[DFT (r2SCAN)] TlEuW2O8 (C2/c): distance between the nearest tungsten and oxygen atoms = 1.78 Å, distance between the nearest europium and oxygen atoms = 2.34 Å, distance between the nearest thallium and oxygen atoms = 2.82 Å
[r2SCAN+rVV10] C23H24Cl2CoN5O2P (P1): distance between the nearest phosphorus and oxygen atoms = 1.50 Å, distance between the nearest cobalt and oxygen atoms = 1.98 Å, distance between the nearest cobalt and chlorine atoms = 2.30 Å
[r2SCAN+rVV10] lithium beryllium iodide Li₂BeI₄ (I4̄2m): distance between the nearest beryllium and iodine atoms = 2.43 Å, distance between the nearest lithium and iodine atoms = 2.74 Å
[DFT (r2SCAN)] Ba-Rh-Sn-Bi compound Ba₂Rh₄Sn₃Bi (P4̄m2): distance between the nearest rhodium and tin atoms = 2.68 Å, distance between the nearest rhodium and bismuth atoms = 2.74 Å, distance between the nearest barium and rhodium atoms = 3.50 Å
[r2SCAN+rVV10] Ag3Sb4Te8 (C2/m): distance between the nearest silver and tellurium atoms = 2.94 Å, distance between the nearest antimony and tellurium atoms = 3.00 Å
[DFT (r2SCAN)] Eu(BH4)3 (Fm-3c): distance between the nearest boron and hydrogen atoms = 1.23 Å, distance between the nearest europium and hydrogen atoms = 2.36 Å
[r2SCAN+rVV10] La₆SiSb₂S₃ (C2/m): distance between the nearest lanthanum and sulfur atoms = 2.98 Å, distance between the nearest lanthanum and silicon atoms = 3.04 Å, distance between the nearest lanthanum and antimony atoms = 3.16 Å
[DFT (r2SCAN)] Zr-Cr-Ni compound Zr₂CrNi₉ (P4/mmm): distance between the nearest chromium and nickel atoms = 2.50 Å, minimum Ni–Ni interatomic distance = 2.50 Å, distance between the nearest zirconium and nickel atoms = 2.60 Å
[DFT (r2SCAN)] ZnSiP (C2/m): distance between the nearest silicon and phosphorus atoms = 2.27 Å, distance between the nearest zinc and phosphorus atoms = 2.32 Å
[DFT (r2SCAN)] Nb-V-W compound Nb₃V₂W₂ (C2/m): distance between the nearest vanadium and tungsten atoms = 2.66 Å, distance between the nearest niobium and vanadium atoms = 2.74 Å, distance between the nearest niobium and tungsten atoms = 2.77 Å
[DFT (r2SCAN)] Y-Ni-Os compound Y₂NiOs₃ (R3̄m): minimum Os–Os interatomic distance = 2.61 Å, distance between the nearest nickel and osmium atoms = 2.66 Å, distance between the nearest yttrium and nickel atoms = 3.07 Å
[DFT (r2SCAN)] RbCa₂IO₆ (Pnnm): distance between the nearest iodine and oxygen atoms = 1.86 Å, distance between the nearest calcium and oxygen atoms = 2.35 Å, distance between the nearest rubidium and oxygen atoms = 2.54 Å